Simulation summary

Mg8In3Sn2 [#65]
functional: r2SCAN meta-GGA
colour CIELAB (L*): 85
colour CIELAB (a*): -1
colour CIELAB (b*): -5
colour CIELAB (C*): 5

Y2Sc2Si2O [#139]
functional: r2SCAN meta-GGA
colour CIELAB (L*): 74
colour CIELAB (a*): -5
colour CIELAB (b*): 8
colour CIELAB (C*): 10

BiSc4N3 [#194]
functional: r2SCAN meta-GGA
colour CIELAB (L*): 69
colour CIELAB (a*): 4
colour CIELAB (b*): 18
colour CIELAB (C*): 18

LaYPd4Si4 [#123]
functional: r2SCAN meta-GGA
colour CIELAB (L*): 74
colour CIELAB (a*): 5
colour CIELAB (b*): 8
colour CIELAB (C*): 9

Ag4Zn [#87]
functional: r2SCAN meta-GGA
colour CIELAB (L*): 97
colour CIELAB (a*): -6
colour CIELAB (b*): 18
colour CIELAB (C*): 19

Sc4Pd5Cu [#123]
functional: r2SCAN meta-GGA
colour CIELAB (L*): 71
colour CIELAB (a*): 4
colour CIELAB (b*): 9
colour CIELAB (C*): 10

TaRuRhIn [F-43m]
functional: r2SCAN meta-GGA
colour CIELAB (L*): 76
colour CIELAB (a*): 4
colour CIELAB (b*): -5
colour CIELAB (C*): 6

La2Zn3Ge6 [#63]
functional: r2SCAN meta-GGA
colour CIELAB (L*): 80
colour CIELAB (a*): -1
colour CIELAB (b*): 0.00
colour CIELAB (C*): 1

PdSe2 [#166]
functional: r²SCAN+rVV10
colour CIELAB (L*): 81
colour CIELAB (a*): -2
colour CIELAB (b*): -3
colour CIELAB (C*): 3

SrRhAl4 [Pmma]
functional: r2SCAN meta-GGA
colour CIELAB (L*): 79
colour CIELAB (a*): 1
colour CIELAB (b*): -1
colour CIELAB (C*): 2

Pd12Sn3Si [#123]
functional: r2SCAN meta-GGA
colour CIELAB (L*): 86
colour CIELAB (a*): -1
colour CIELAB (b*): 4
colour CIELAB (C*): 4

Ag2ZrAl [#225]
functional: r2SCAN meta-GGA
colour CIELAB (L*): 70
colour CIELAB (a*): 4
colour CIELAB (b*): -1
colour CIELAB (C*): 5

Ba3LaS4 [#65]
functional: r²SCAN+rVV10
colour CIELAB (L*): 34
colour CIELAB (a*): -2
colour CIELAB (b*): -14
colour CIELAB (C*): 15

Mn2AuS4 [#227]
functional: r2SCAN meta-GGA
colour CIELAB (L*): 67
colour CIELAB (a*): -4
colour CIELAB (b*): 3
colour CIELAB (C*): 5

BaAg10In2 [#69]
functional: r2SCAN meta-GGA
colour CIELAB (L*): 91
colour CIELAB (a*): 0.00
colour CIELAB (b*): 4
colour CIELAB (C*): 4

Ta2WMo3 [#65]
functional: r2SCAN meta-GGA
colour CIELAB (L*): 77
colour CIELAB (a*): 3
colour CIELAB (b*): 0.00
colour CIELAB (C*): 3

NiRhPt2 [#65]
functional: r2SCAN meta-GGA
colour CIELAB (L*): 89
colour CIELAB (a*): 0.00
colour CIELAB (b*): 3
colour CIELAB (C*): 3

TaMn4Al [F-43m]
functional: r2SCAN meta-GGA
colour CIELAB (L*): 82
colour CIELAB (a*): 1
colour CIELAB (b*): 2
colour CIELAB (C*): 3

Ba3Ga2SnSi [Imm2]
functional: r2SCAN meta-GGA
colour CIELAB (L*): 72
colour CIELAB (a*): -1
colour CIELAB (b*): -2
colour CIELAB (C*): 2

Zr4RhCu [#123]
functional: r2SCAN meta-GGA
colour CIELAB (L*): 82
colour CIELAB (a*): -1
colour CIELAB (b*): 3
colour CIELAB (C*): 3

Ba2Au2Ga [C2/m]
functional: r2SCAN meta-GGA
colour CIELAB (L*): 81
colour CIELAB (a*): -1
colour CIELAB (b*): 14
colour CIELAB (C*): 14

LaAuGaAl2 [#44]
functional: r2SCAN meta-GGA
colour CIELAB (L*): 80
colour CIELAB (a*): 0.00
colour CIELAB (b*): 4
colour CIELAB (C*): 4

CaMg7 [#187]
functional: r2SCAN meta-GGA
colour CIELAB (L*): 96
colour CIELAB (a*): -1
colour CIELAB (b*): 3
colour CIELAB (C*): 3

LaNiAuGa2 [#129]
functional: r2SCAN meta-GGA
colour CIELAB (L*): 80
colour CIELAB (a*): 1
colour CIELAB (b*): 9
colour CIELAB (C*): 9